Compound; Space group; Theory; Result
La₆In₂NF; Fm3̄m; r2SCAN+rVV10; principal component of the electric field gradient at the fluorine site 0.00 ×10²¹ V/m²
BaIr2As2; C2/c; r2SCAN; "principal component of the electric field gradient at the barium site -4.91 ×10²¹ V/m²; asymmetry parameter of the electric field gradient at Ba 0.46; magnitude of the Ba quadrupole coupling constant 28.0 MHz; highest NQR transition frequency for Ba 14.5 MHz; principal component of the electric field gradient at the arsenic site -7.29 ×10²¹ V/m²; asymmetry parameter of the electric field gradient at As 0.73"
Ag3F4; P63/m; r2SCAN; "principal component of the electric field gradient at the silver site 1.33 ×10²¹ V/m²; asymmetry parameter of the electric field gradient at Ag 0.94"
SrNiPdGe₂; I4̄m2; r2SCAN; "principal component of the electric field gradient at the germanium site 8.01 ×10²¹ V/m²; asymmetry parameter of the electric field gradient at Ge 0.19; magnitude of the Ge quadrupole coupling constant 38.0 MHz; highest NQR transition frequency for Ge 6.31 MHz"
MgCdSe2; P3m1; r2SCAN+rVV10; "principal component of the electric field gradient at the magnesium site 1.33 ×10²¹ V/m²; asymmetry parameter of the electric field gradient at Mg 0.00; magnitude of the Mg quadrupole coupling constant 6.41 MHz; highest NQR transition frequency for Mg 1.92 MHz; principal component of the electric field gradient at the cadmium site -8.79 ×10²¹ V/m²; asymmetry parameter of the electric field gradient at Cd 0.00"
LiRhSn₄; I4/mcm; r2SCAN; "principal component of the electric field gradient at the lithium site -0.15 ×10²¹ V/m²; asymmetry parameter of the electric field gradient at Li 0.00; magnitude of the Li quadrupole coupling constant 0.148 MHz; highest NQR transition frequency for Li 0.074 MHz; principal component of the electric field gradient at the rhodium site -1.85 ×10²¹ V/m²; asymmetry parameter of the electric field gradient at Rh 0.00"
Mg₂Co₆C; Fm3̄m; r2SCAN; "principal component of the electric field gradient at the magnesium site 0.00 ×10²¹ V/m²; principal component of the electric field gradient at the cobalt site -6.50 ×10²¹ V/m²; asymmetry parameter of the electric field gradient at Co 0.00; magnitude of the Co quadrupole coupling constant 66.0 MHz; highest NQR transition frequency for Co 14.1 MHz; principal component of the electric field gradient at the carbon site 0.00 ×10²¹ V/m²"
Sr₂CaPd₄Ga₃; P4̄m2; r2SCAN; "principal component of the electric field gradient at the strontium site -1.90 ×10²¹ V/m²; asymmetry parameter of the electric field gradient at Sr 0.88; magnitude of the Sr quadrupole coupling constant 14.0 MHz; highest NQR transition frequency for Sr 2.18 MHz; principal component of the electric field gradient at the calcium site 3.08 ×10²¹ V/m²; asymmetry parameter of the electric field gradient at Ca 0.00"
CsAgZrTe3; P21/m; r2SCAN+rVV10; "principal component of the electric field gradient at the zirconium site -4.74 ×10²¹ V/m²; asymmetry parameter of the electric field gradient at Zr 0.13; magnitude of the Zr quadrupole coupling constant 20.2 MHz; highest NQR transition frequency for Zr 6.03 MHz"
Mg2Pt4Cu2B; I4/mmm; r2SCAN; "principal component of the electric field gradient at the magnesium site -0.93 ×10²¹ V/m²; asymmetry parameter of the electric field gradient at Mg 0.00; magnitude of the Mg quadrupole coupling constant 4.47 MHz; highest NQR transition frequency for Mg 1.34 MHz; asymmetry parameter of the electric field gradient at Cu 0.00"
Fr₂NaHgF₆; Fm3̄m; r2SCAN; "principal component of the electric field gradient at the francium site 0.00 ×10²¹ V/m²; principal component of the electric field gradient at the sodium site 0.00 ×10²¹ V/m²; principal component of the electric field gradient at the mercury site 0.00 ×10²¹ V/m²; principal component of the electric field gradient at the fluorine site 14.2 ×10²¹ V/m²; asymmetry parameter of the electric field gradient at F 0.00"
RbSrLaBr₆; P3̄1c; r2SCAN+rVV10; "principal component of the electric field gradient at the rubidium site 1.02 ×10²¹ V/m²; asymmetry parameter of the electric field gradient at Rb 0.00; magnitude of the Rb quadrupole coupling constant 3.29 MHz; highest NQR transition frequency for Rb 1.65 MHz; principal component of the electric field gradient at the strontium site 0.88 ×10²¹ V/m²; asymmetry parameter of the electric field gradient at Sr 0.00"